Simulation summary

r²SCAN+rVV10 predicts that Mo<sub>3</sub>Se<sub>4</sub> (R-3) has a net magnetic moment of 0.00 μB/formula unit.
WC gives Mn2FeSi (F-43m) (remark: doubtful) a total spin moment per formula unit of 2.03 μB.
r²SCAN+rVV10 predicts that Gd4IrTe3 (I-43m) has a total magnetic moment of 0.00 μB per formula unit.
r²SCAN gives LaCoSb2 (P4/nmm) a magnetic moment per formula unit of 0.00 μB.
r²SCAN predicts that NiOsSi (F-43m) has a net moment of 0.00 μB per formula unit.
r²SCAN predicts that La<sub>2</sub>RuAlO<sub>6</sub> (I4/m) (remark: another spin order may be lower) has a total magnetic moment per formula unit of 1.0 μB.
r²SCAN+U gives nickel titanium oxide (NiTiO<sub>3</sub>) (P1) a magnetic moment per formula unit of 0.67 μB.
r²SCAN gives Tl<sub>3</sub>MnSb<sub>2</sub>S<sub>6</sub> (P-1) a net magnetic moment of 0.00 μB/formula unit.